DFT results

* Mo2S3 in P-1, (10-1) surface: r2SCAN+rVV10 vacuum work function 4.70 eV